Computed values

Crystal, Symmetry, Functional, V/N [Å³/atom]
La8GeSb3Te4, R-3m, r2SCAN+rVV10, 33.9